## enargite-type copper thiophosphate, Mg incorporated on the Cu sublattice, site 2a at 0 0.15 0, in the growth that favours it most
r2SCAN with HSE06 band edges results
defect formation energy with E_F halfway between the VBM and CBM: 1.25 eV

## CaAgBi (P63mc), Li incorporated on the Ca sublattice, in the growth that favours it most
r2SCAN+rVV10 with HSE06 band edges results
defect formation energy with E_F halfway between the VBM and CBM: -0.10 eV

## Zr2Pt2GaSb (I-42d), Te incorporated on the Sb sublattice, in the growth that favours it most
r2SCAN with HSE06 band edges results
defect formation energy with E_F halfway between the VBM and CBM: 0.33 eV

## zincblende zinc(II) selenide, native Se interstitial, in the growth that favours it most
r2SCAN with HSE06 band edges results
defect formation energy with E_F halfway between the VBM and CBM: 2.48 eV

## MgSnO3 (R3c), Li on Mg's site, in the growth that favours it most
r2SCAN with HSE06 band edges results
remark: further charges may be stable
defect formation energy with E_F halfway between the VBM and CBM: 1.26 eV

## 10H-silicon carbide (P3m1), N incorporated on the C sublattice, site 1a at 0 0 0.68, in the growth that favours it most
r2SCAN with HSE06 band edges results
defect formation energy with E_F halfway between the VBM and CBM: 0.18 eV

## anatase titania (I41/amd), interstitial F atom, in the growth that favours it most
r2SCAN with HSE06 band edges results
defect formation energy with E_F halfway between the VBM and CBM: 2.04 eV

## Li2MgBr4 (Cmmm), native Li interstitial, in the growth that favours it most
r2SCAN with HSE06 band edges results
remark: further charges may be stable
defect formation energy with E_F halfway between the VBM and CBM: -0.66 eV